Simulation summary

Ta7Cu10Ga34 in Cmmm / r2SCAN meta-GGA / Fermi-level DOS including spin-orbit effects: 0.23 per eV per atom
cubic Fe₅Rh₃ in Im3̄m / r2SCAN meta-GGA / B0: 209 GPa
C8H4As2 in P21/c / HSE06+D3 / lattice parameter along the a axis: 4.370 Å / unit cell dimension b: 8.204 Å / unit cell dimension c: 12.56 Å / mass density: 1.891 g cm⁻³ / mean nearest-neighbour distance: 1.257 Å / cell angle beta (conventional cell): 102.9 deg
orthorhombic Au₄Zn₃In in Pmma / r2SCAN meta-GGA / ΔHf: -0.2 eV per atom
ScTiPbN in P-3m1, on the lattice of ScTiSnN / PET-MAD-S 1.6 (machine-learned potential) / Voigt–Reuss–Hill shear modulus: 79.66 GPa / Young's modulus E in the Hill approximation: 198.4 GPa / elastic stiffness coefficient c11: 244.1 GPa / elastic stiffness coefficient c12: 93.73 GPa / elastic stiffness coefficient c13: 63.28 GPa / elastic stiffness coefficient c33: 243.0 GPa
triclinic KOs₂O₆ in P1̄, 189Os Mössbauer spectrum / r2SCAN meta-GGA / mean isomer shift δ (vs. ¹⁸⁹Ir source): -0.47 mm/s
MnCo4Sn6 in Cm, 119Sn Mössbauer spectrum / r2SCAN meta-GGA / mean IS (vs. CaSnO₃ or SnO₂): 1.92 mm/s
orthorhombic C₇H₅F₂NO₂ in P2₁2₁2₁ / r²SCAN+rVV10 / energy separation ΔE to the next valence band: 0.00 eV
tetragonal U₂RuGa₈ in P4/mmm / r2SCAN meta-GGA / bare intraband plasma frequency ħω_p: 3.23 eV / smallest eigenvalue of the unscreened plasma frequency tensor: 2.45 eV / lowest bulk plasmon energy: 14.79 eV / total solar absorptance of an opaque surface: 42 % / T_lum (film thickness 10 nm): 20 % / width of the hyperbolic frequency range: 0.00 eV
monoclinic Ag₆Au₃Sn in P2₁/m, 119Sn Mössbauer spectrum / r2SCAN meta-GGA / Sn isomer shift relative to CaSnO₃ or SnO₂: 2.28 mm/s
Sc2HfS4 in Cmmm / DFT (PBEsol) / min. optical phonon freq. at Γ (imag. as negative): 102.8 cm⁻¹ / EPC constant λ: 0.545 / electron mean free path λ (300 K): 4.266 nm
Ce6PaS12 in R-3 / r²SCAN+rVV10 / Ce-projected spin moment magnitude from a calculation with spin-orbit coupling: 0.83 μ_B / net spin magnetic moment including spin–orbit interaction: 4.93 μB per formula unit
NbNi3 in Pmmn / r²SCAN, for the best-conducting or the mean polarisation (remark: above a zero of ε1 at 0.54 eV that is too damped to count) / lowest plasmon energy for the most conductive or the average polarisation: 10.00 eV
hexagonal Rh₂Ga in P6₃/mmc / r2SCAN meta-GGA / mean Bader charge on rhodium atoms: -0.33 e / mean Bader charge on gallium atoms: 0.65 e
LiYbSb in Pnma / r2SCAN meta-GGA / density of states at the Fermi level: 0.26 per eV per atom
orthorhombic ordered LaIn₁.₅Al₀.₅ in Fmmm / r2SCAN meta-GGA / electric field gradient Vzz at Al: 1.01 ×10²¹ V/m² / Al-site field-gradient asymmetry parameter: 0.04 / magnitude of e²qQ/h at the Al site: 3.58 MHz / maximum aluminum nuclear quadrupole resonance (NQR) frequency: 1.07 MHz